Calculated properties

compound, space group, system, functional, result
Sn4As3, R-3m, -, SCAN, energy of formation -0.03 eV per atom
PtCuO2, P2/m, at the lattice parameters of PtAgO2, vdW-DF2, shear modulus (Hill average) 28.08 GPa; Young's modulus (Hill average) 72.19 GPa; Poisson's ratio (Hill average) 0.286; longitudinal speed of sound in a polycrystal 3.424 km/s; transverse speed of sound in a polycrystal 1.876 km/s; elastic Debye temperature 251.8 K